Within DFT-r2SCAN, the (100) face of ordered NbW0.25Mo0.75 (P4/mmm, #123) (WMo3-terminated, with 4 Nb beneath and, on the other side, terminated by 4 Nb, with WMo3 beneath) is found to have a mean surface energy of 3.39 J/m² and a mean tensile surface stress averaged over directions of 2.4 N/m.
Mg4In3Al (P4/mmm) was studied in DFT-r2SCAN, where its energy of formation equals -0.1 eV/atom.
Within r2SCAN+rVV10, BeH2Br2 (C2/c) is found to have an electron mass within layers of 0.35 m_e, an electron density of states mass of 1.4 m_e, an effective density of conduction states at 300 K of 4.1e+19 per cm³, a distance to the next conduction band of 0.00 eV, a hole mass of 1.3 m_e and a hole mass within layers of 0.89 m_e.
Within DFT-r2SCAN, Bi3Ga3Y10 (P-62m, #189) (remark: metallic, and in good metals electrons carry most of the heat) is found to have a bulk over shear modulus of 1.48, a longitudinal sound speed of 4.32 km/s, a transverse sound speed of 2.57 km/s, a mean sound speed of 2.85 km/s, a Debye temperature of 280 K and a minimum lattice thermal conductivity of 0.57 W/(m K).
Within DFT-PBEsol, the (11-20) surface of MgLa2NbO6 (R-3) (11.4 Å film) is found to have a surface ionization energy of 3.4 eV.
Within DFT-r2SCAN, Zr3NbN (Pm-3m) is found to have a density of 6.95 g/cm³, an energy above competing phases of 78 meV/atom, a cohesive energy of 6.41 eV/atom and a states at Fermi level of 0.57 per eV per atom.
Within r2SCAN+rVV10, melt-quenched amorphous HfAlZrOxNy (Hf:Al:Zr = 77:15:8, O:N = 78:22) (remark: a learned potential made the glass; this method failed its lab check; its conductivities tend to be low) is found to have a Allen-Feldman thermal conductivity (100 K) of 0.400 W/(m K), a Allen-Feldman thermal conductivity (150 K) of 0.555 W/(m K), a Allen-Feldman thermal conductivity (200 K) of 0.675 W/(m K), a Allen-Feldman thermal conductivity (250 K) of 0.765 W/(m K), a Allen-Feldman thermal conductivity (400 K) of 0.913 W/(m K) and a Allen-Feldman thermal conductivity (500 K) of 0.960 W/(m K).
Mobile electrons in orthorhombic zirconium molybdate was studied in r2SCAN with spin–orbit coupling, where its Seebeck coefficient at 900 K (doping 1e+18 per cm³) equals -652 μV/K, its Seebeck coefficient at 900 K (doping 1e+19 per cm³) equals -454 μV/K, its Seebeck coefficient at 900 K (doping 1e+20 per cm³) equals -262 μV/K and its Seebeck coefficient at 900 K (doping 1e+21 per cm³) equals -108 μV/K.
Within HSEsol, a freestanding sheet of BiGeScTe4 (biaxial strain ε∥ = +0.75%) (remark: doubtful) is found to have an ionization energy of 6.3 eV.
A neutral vacancy on the Au sublattice (VAu) in Au2Cs2S4Sn (Fddd, #70) (supercell size: 36 atoms, reference: pure elements) was studied in DFT-PBEsol (remark: doubtful: it relaxed to a cell whose proportions differ from the given one's by over 8%), where its defect formation energy equals 1.6 eV.
Hf4RhAl (I422) was studied in DFT-r2SCAN, where its reflectance (450 nm) equals 50 %, its reflectance (550 nm) equals 55 %, its reflectance (633 nm) equals 60 % and its reflectance (650 nm) equals 62 %.
Within DFT-r2SCAN, F6PdRu (R-3, #148) is found to have a calculated band gap of 0.0 eV.
Within r2SCAN+U shifted to the HSE06 gap, LiNiO4Pd (Imma, #74) is found to have a refractive index at 589 nm (along a) of 2.76, a refractive index at 589 nm (along b) of 2.81 and a refractive index at 589 nm (along c) of 2.58.
Within DFT-r2SCAN, Au4Ba5Sr2 (C2/m, #12) is found to have a resistivity times mean free path along worst axis of 45.4 ×10⁻¹⁶ Ω m² and a spin polarisation of current of 5 %.
Within r2SCAN+rVV10 shifted to the HSE06 gap, AsCaISr (R3m, #160) is found to have a calculated onset above band gap of 0.29 eV, an onset of direct absorption at 10 per μm of 2.80 eV, a direct absorption at 589 nm of 0.00 per μm and an efficiency of an ideal solar cell 0.5 μm thick by direct absorption of 11.8 %.
Within WC, BiTeY2 (R-3m, #166) is found to have a calculated band gap of 0.0 eV.
Within DFT-HSE06, S3SbSc (P21/m, #11) is found to have a calculated band gap of 1.3 eV.
Bi3Sr (Pm-3m, #221) was studied in PBEsol with spin–orbit coupling, where its superconducting temperature at other mu star (0.10) equals 4.6 K and its superconducting temperature at other mu star (0.16) equals 3.2 K.
AlCa2O6Ru (P4/mmm, #123) was studied in DFT-HSE06, where its calculated band gap equals 2.3 eV.
Within r2SCAN+rVV10 with HSE06 band edges, the Pb3O4(100)/Sc2O3(100) heterointerface is found to have a valence offset (film less substrate) of 0.759 eV and a conduction offset (film less substrate) of -3.18 eV.
Within DFT-r2SCAN, CuNb6Pt (Pm-3, #200) is found to have a unscreened plasma energy of free electrons of 3.50 eV, a lowest plasmon of 16.65 eV, a plasmonic quality −ε1/ε2 at 633 nm of 0.25, a sunlight absorbed by an opaque piece of 31 %, a daylight through a 10 nm film of 14 % and a mean interband ε2 from 800 to 2500 nm of 73.
Within DFT-r2SCAN, Au2Pd3Y (Cmmm, #65) is found to have an interband ε2 (0.5 eV) of 27, an interband ε2 (0.75 eV) of 18, an interband ε2 (1 eV) of 23, an interband ε2 (1.25 eV) of 20, an interband ε2 (1.5 eV) of 20 and an interband ε2 (2 eV) of 17.
Within r2SCAN shifted to the HSE06 gap, K2PbZn (Cmcm, #63) is found to have a calculated onset above band gap of 0.35 eV, an onset of direct absorption at 10 per μm of 1.58 eV, a direct absorption at 589 nm of 59 per μm and an efficiency of an ideal solar cell 0.5 μm thick by direct absorption of 10.1 %.
Within DFT-r2SCAN, AuInZr6 (Pm-3, #200) is found to have a plasma energy of 3.2 eV, a root mean square Fermi speed of 0.31 ×10⁶ m/s, a states of both spins at Fermi level of 0.87 per eV per atom, an electron phonon coupling lambda of 0.44, a transport electron phonon coupling of 0.43 and a phonon energy below which half of the transport coupling lies of 15 meV.